| Compound | Space group | Theory | Remark | K/μ | Longitudinal speed of sound [km/s] | Transverse elastic wave velocity v_t [km/s] | Debye sound velocity v_D [km/s] | Debye characteristic temperature [K] | Glass limit of κ_lat [W/m·K] |
|---|---|---|---|---|---|---|---|---|---|
| AuPtSr2 | Amm2 | DFT (r2SCAN) | metallic, and in good metals electrons carry most of the heat | 2.11 | 3.11 | 1.68 | 1.87 | 184 | 0.39 |
| AlAg2Mg4 | R-3m | DFT (r2SCAN) | metallic, and in good metals electrons carry most of the heat | 3.37 | 4.32 | 1.99 | 2.24 | 246 | 0.63 |
| Cu3Au4Al2 | C2/m | DFT (r2SCAN) | metallic, and in good metals electrons carry most of the heat | 5.14 | 3.87 | 1.52 | 1.72 | 209 | 0.64 |
| PtIr3Ge4 | Pm | DFT (r2SCAN) | metallic, and in good metals electrons carry most of the heat | 2.47 | 4.50 | 2.31 | 2.58 | 307 | 0.81 |
| Al3Nb12Ti | Pmmm | DFT (r2SCAN) | metallic, and in good metals electrons carry most of the heat | 3.18 | 5.66 | 2.66 | 3.00 | 344 | 0.91 |
| H6O2KAlF6 | Pa-3 | DFT (r2SCAN) | - | 2.11 | 5.02 | 2.70 | 3.02 | 418 | 1.3 |
| YBiOSe2 | P4/nmm | r²SCAN+rVV10 | - | 2.59 | 3.86 | 1.95 | 2.19 | 228 | 0.53 |
| VW4Cr3 | P4/mmm | DFT (r2SCAN) | metallic, and in good metals electrons carry most of the heat | 2.29 | 5.69 | 2.99 | 3.34 | 414 | 1.1 |
| HfTiCr4 | F-43m | DFT (r2SCAN) | metallic, and in good metals electrons carry most of the heat | 2.80 | 5.94 | 2.92 | 3.28 | 406 | 1.1 |
| Co2K4Rb2O5 | P42/mnm | r²SCAN+U | - | 4.09 | 4.04 | 1.73 | 1.96 | 214 | 0.56 |
| Al2GaZnBa | I4mm | DFT (r2SCAN) | metallic, and in good metals electrons carry most of the heat | 1.41 | 4.75 | 2.87 | 3.17 | 336 | 0.74 |
| ordered Mg0.5Zn0.5S | P3m1 | DFT (r2SCAN) | - | 2.62 | 5.81 | 2.92 | 3.28 | 353 | 0.85 |
| Pt6IrCo | I4/mmm | DFT (r2SCAN) | metallic, and in good metals electrons carry most of the heat | 2.69 | 4.49 | 2.24 | 2.51 | 305 | 0.83 |
| RhBr3 | C2/m | r²SCAN+rVV10 | - | 1.86 | 2.83 | 1.58 | 1.76 | 177 | 0.38 |
| InRhRu2Sc4 | R-3m | DFT (r2SCAN) | metallic, and in good metals electrons carry most of the heat | 2.97 | 5.14 | 2.47 | 2.78 | 318 | 0.83 |
| CrV(P2O7)2 | P1 | r²SCAN+U | - | 1.59 | 6.69 | 3.91 | 4.34 | 555 | 1.5 |
| AlPtLa | Pnma | DFT (r2SCAN) | metallic, and in good metals electrons carry most of the heat | 3.27 | 3.87 | 1.80 | 2.03 | 216 | 0.53 |
| Sr3Cr2O6 | I4/mmm | r²SCAN+U | - | 1.80 | 6.54 | 3.70 | 4.11 | 512 | 1.4 |
| Ga3Ti7Hf3Sb3 | P-62m | DFT (r2SCAN) | metallic, and in good metals electrons carry most of the heat | 1.92 | 5.10 | 2.83 | 3.15 | 356 | 0.86 |
| GaIr2Mn4Si | P-4m2 | DFT (r2SCAN) | metallic, and in good metals electrons carry most of the heat | 1.97 | 5.06 | 2.78 | 3.10 | 389 | 1.0 |
| In2CuGeO6 | P1 | DFT (r2SCAN) | - | 2.46 | 6.10 | 3.13 | 3.51 | 468 | 1.4 |
| OsK2NCl5 | Pnma | DFT (r2SCAN) | - | 1.82 | 2.79 | 1.57 | 1.75 | 178 | 0.39 |
| Rh12Hf3Sc | P4/mmm | DFT (r2SCAN) | metallic, and in good metals electrons carry most of the heat | 1.99 | 5.52 | 3.03 | 3.38 | 408 | 1.1 |
| CoBaP | Cmce | DFT (r2SCAN) | metallic, and in good metals electrons carry most of the heat | 1.93 | 4.51 | 2.50 | 2.78 | 293 | 0.66 |